We ran r²SCAN+U shifted to the HSE06 gap on Ce<sub>2</sub>O<sub>2</sub>BrCl in No. 99 and found that its refractive index at 589 nm (across c) is 2.01 and its refractive index at 589 nm (along c) is 1.96.
We ran r2SCAN meta-GGA on SrGeOS<sub>2</sub> in No. 19 (remark: signs depend on the cell's orientation) and found that its ions' part of the Pockels coefficient (r63) is 1.26 pm/V, its ions' part of the Pockels coefficient (r41) is 0.83 pm/V and its ions' part of the Pockels coefficient (r52) is -0.38 pm/V.
We ran r²SCAN+rVV10 with HSE06 band edges on Pb vacancy in PbSe in Cmcm (remark: further charges may be stable) and found that its transition level above valence band (+2/-2) is 0.29 eV and its transition level below conduction band (+2/-2) is 1.04 eV.
We ran r²SCAN+rVV10 with HSE06 band edges on Mg<sub>Y</sub> in YSc<sub>2</sub>In<sub>3</sub>Se<sub>6</sub> in No. 12 (in the growth that favours it most) and found that its formation energy with Fermi level in mid gap is -0.21 eV.
When the (0 1 0) face of orthorhombic KCdF<sub>3</sub> in No. 62 (terminated by KF over F, from the bulk band edges) is calculated with HSE06 hybrid DFT, the surface electron affinity is 1.86 eV.
We ran SCAN0 on SnZn<sub>3</sub>SSe<sub>3</sub> in No. 25 and found that its theoretical band gap is 1.77 eV.
When SrPd<sub>2</sub>SbAs in No. 129 is calculated with r2SCAN meta-GGA, the mean Bader basin volume (Sr) is 18.9 Å³, the mean Bader basin volume (Pd) is 21.2 Å³, the mean Bader basin volume (Sb) is 26.3 Å³ and the mean Bader basin volume (As) is 21.2 Å³.
We ran r²SCAN shifted to the HSE06 gap on Ba<sub>2</sub>Ta<sub>6</sub>O<sub>15</sub>(TeO<sub>3</sub>)<sub>2</sub> in No. 12 and found that its refractive index at long wavelengths is 2.04, its electronic permittivity is 4.17, its refractive index at 589 nm is 2.09, its birefringence at long wavelengths is 0.084, its birefringence at 589 nm is 0.094 and its Abbe number is 29.
When SrMg<sub>4</sub>Zn in No. 51 is calculated with r2SCAN meta-GGA, the shear modulus is 18.0 GPa, the Young's modulus is 45.8 GPa, the Poisson ratio is 0.27, the density is 2.71 g/cm³, the hydrostatic bulk modulus is 33.5 GPa and the universal anisotropy index is 3.3.
When YbMgTl<sub>2</sub> in No. 225 is calculated with r2SCAN meta-GGA, the absorption of a small sphere in water (400 to 700 nm) is 21 μm²/μm³ and the absorption of a small sphere in water (700 to 1350 nm) is 1.9 μm²/μm³.
We ran HSE06 hybrid DFT on Sn<sub>12</sub>Ge<sub>2</sub>IrTaO<sub>32</sub> in No. 69 and found that its density is 7.32 g/cm³.
We ran r²SCAN-L on TiAl<sub>2</sub>Si<sub>2</sub> in No. 164 and found that its formation energy is -0.08 eV/atom.